Simulation summary

At the r2SCAN+U shifted to the HSE06 gap level, Li2CeCoO4 [I-42m] shows a refractive index at long wavelengths of 2.23, an electronic permittivity of 4.99, a refractive index at 589 nm of 2.47, a birefringence at long wavelengths of 0.020, a birefringence at 589 nm of 0.006 and an onset of direct absorption at 1 per μm of 2.62 eV. At the r2SCAN shifted to the HSE06 gap level, C₂CsO₆Pr [P-1] shows a refractive index at long wavelengths of 1.67, an electronic permittivity of 2.80, a refractive index at 589 nm of 1.69, a birefringence at long wavelengths of 0.062, a birefringence at 589 nm of 0.065 and a Abbe number of 58. At the r2SCAN shifted to the HSE06 gap level, IO₈PaSc₂ [Cmmm] shows a refractive index at long wavelengths of 2.27, an electronic permittivity of 5.15, a refractive index at 589 nm of 2.36, a birefringence at long wavelengths of 0.224, a birefringence at 589 nm of 0.241 and a Abbe number of 18. According to r2SCAN+U shifted to the HSE06 gap, α1-Cr2P2O7 [C2/c] has a refractive index at long wavelengths of 1.68, an electronic permittivity of 2.81, a refractive index at 589 nm of 1.69, a birefringence at long wavelengths of 0.050, a birefringence at 589 nm of 0.051 and a Abbe number of 63. At the r2SCAN shifted to the HSE06 gap level, CuGe₂O₇Sr₂ [P-42₁m] shows a refractive index at long wavelengths of 1.69, an electronic permittivity of 2.85, a refractive index at 589 nm of 1.71, a birefringence at long wavelengths of 0.005, a birefringence at 589 nm of 0.012 and a Abbe number of 41. At the r2SCAN+rVV10 shifted to the HSE06 gap level, O₁₃Se₅Sm₂ [P2₁/c] shows a refractive index at long wavelengths of 1.90, an electronic permittivity of 3.61, a refractive index at 589 nm of 1.94, a birefringence at long wavelengths of 0.116, a birefringence at 589 nm of 0.126 and a Abbe number of 36. According to r2SCAN shifted to the HSE06 gap, O₈P₂Rb₃Sr [C2/m] has a refractive index at long wavelengths of 2.05, an electronic permittivity of 4.21, a birefringence at long wavelengths of 1.084, a birefringence at 589 nm of 1.627 and an onset of direct absorption at 1 per μm of 1.17 eV. According to r2SCAN shifted to the HSE06 gap, La₁₀S₁₉ (lanthanum sulfide) [P4₂/n] has a refractive index at long wavelengths of 2.68, an electronic permittivity of 7.21, a refractive index at 589 nm of 2.94, a birefringence at long wavelengths of 0.149, a birefringence at 589 nm of 0.238 and an onset of direct absorption at 1 per μm of 2.55 eV. According to r2SCAN shifted to the HSE06 gap with spin–orbit coupling, the Sr-Au-Bi compound Sr₂AuBi [Fm-3m] has a refractive index at long wavelengths of 5.47, an electronic permittivity of 30.0, a refractive index at 589 nm of 2.80, an onset of direct absorption at 1 per μm of 0.39 eV, a calculated onset above band gap of 0.07 eV and an onset of direct absorption at 10 per μm of 0.76 eV. At the r2SCAN+U shifted to the HSE06 gap level, Sr₂MnHfO₆ (strontium manganese hafnium oxide) [I4/m] shows a refractive index at long wavelengths of 2.17, an electronic permittivity of 4.71, a refractive index at 589 nm of 2.25, a birefringence at long wavelengths of 0.002, a birefringence at 589 nm of 0.001 and a Abbe number of 19. At the r2SCAN+rVV10 shifted to the HSE06 gap level, C₁₈H₂₀CuN₆O₈ [P-1] shows a refractive index at long wavelengths of 1.72, an electronic permittivity of 2.95, a refractive index at 589 nm of 1.74, a birefringence at long wavelengths of 0.399, a birefringence at 589 nm of 0.433 and a Abbe number of 37. According to r2SCAN+rVV10 shifted to the HSE06 gap, C₁₃H₂₃N₃O₃ [P1] has a refractive index at long wavelengths of 1.60, an electronic permittivity of 2.55, a refractive index at 589 nm of 1.61, a birefringence at long wavelengths of 0.043, a birefringence at 589 nm of 0.047 and a Abbe number of 55. According to r2SCAN+rVV10 shifted to the HSE06 gap, Ba₂CaNpS₆ (barium calcium neptunium sulfide) [P2₁/c] has a refractive index at long wavelengths of 2.60, an electronic permittivity of 6.77, a refractive index at 589 nm of 3.21, a birefringence at long wavelengths of 0.022, a birefringence at 589 nm of 0.640 and an onset of direct absorption at 1 per μm of 1.77 eV. According to r2SCAN shifted to the HSE06 gap, Be₄BrH₇ [Pmn2₁] has a refractive index at long wavelengths of 1.74, an electronic permittivity of 3.04, a refractive index at 589 nm of 1.77, a birefringence at long wavelengths of 0.030, a birefringence at 589 nm of 0.032 and a Abbe number of 39. At the r2SCAN+rVV10 shifted to the HSE06 gap level, C₅H₈NO₃PS [P2₁/c] shows a refractive index at long wavelengths of 1.75, an electronic permittivity of 3.06, a refractive index at 589 nm of 1.79, a birefringence at long wavelengths of 0.207, a birefringence at 589 nm of 0.227 and a Abbe number of 29. According to r2SCAN+rVV10 shifted to the HSE06 gap, C14H14Zr [Cc] has a refractive index at long wavelengths of 1.89, an electronic permittivity of 3.58, a refractive index at 589 nm of 1.95, a birefringence at long wavelengths of 0.101, a birefringence at 589 nm of 0.114 and a Abbe number of 24. At the r2SCAN shifted to the HSE06 gap level, Sr2InRh3O8 [R3m] shows a refractive index at long wavelengths of 2.19, an electronic permittivity of 4.80, a refractive index at 589 nm of 2.29, a birefringence at long wavelengths of 0.219, a birefringence at 589 nm of 0.275 and a Abbe number of 14. At the r2SCAN shifted to the HSE06 gap level, Fr₂RbCmF₆ [Fm-3m] shows a refractive index at long wavelengths of 1.51, an electronic permittivity of 2.28, a refractive index at 589 nm of 1.52, a Abbe number of 80, an onset of direct absorption at 1 per μm of 7.60 eV and a calculated onset above band gap of 2.34 eV. According to r2SCAN+rVV10 shifted to the HSE06 gap, Ba₅Ga₂Se₈ (barium gallium selenide) [Cmce] has a refractive index at long wavelengths of 2.39, an electronic permittivity of 5.70, a refractive index at 589 nm of 2.53, a birefringence at long wavelengths of 0.049, a birefringence at 589 nm of 0.059 and a Abbe number of 12. According to r2SCAN shifted to the HSE06 gap, Sr2ZnUS5 [Cmc21] has a refractive index at long wavelengths of 2.32, an electronic permittivity of 5.36, a refractive index at 589 nm of 2.59, a birefringence at long wavelengths of 0.192 and an onset of direct absorption at 1 per μm of 2.12 eV. According to r2SCAN shifted to the HSE06 gap, InHfRuO6 [P42nm] has a refractive index at long wavelengths of 2.39, an electronic permittivity of 5.72, a refractive index at 589 nm of 2.60, a birefringence at long wavelengths of 0.077, a birefringence at 589 nm of 0.018 and an onset of direct absorption at 1 per μm of 2.34 eV. According to r2SCAN shifted to the HSE06 gap, K₄YPu₃O₁₂ (potassium yttrium plutonium oxide) [I4/mmm] has a refractive index at long wavelengths of 2.16, an electronic permittivity of 4.66, a refractive index at 589 nm of 2.35, a birefringence at long wavelengths of 0.021, a birefringence at 589 nm of 0.036 and an onset of direct absorption at 1 per μm of 2.52 eV. According to r2SCAN shifted to the HSE06 gap, NaCuS₂ (sodium copper sulfide) [Pnnm] has a refractive index at long wavelengths of 2.93, an electronic permittivity of 8.56, a birefringence at long wavelengths of 1.295, a birefringence at 589 nm of 6.769, an onset of direct absorption at 1 per μm of 2.01 eV and a calculated onset above band gap of 0.61 eV. According to r2SCAN shifted to the HSE06 gap, Ag₃ClF₄ [Cc] has a refractive index at long wavelengths of 3.75, an electronic permittivity of 14.1, a birefringence at long wavelengths of 2.048, a birefringence at 589 nm of 1.089 and an onset of direct absorption at 1 per μm of 0.87 eV.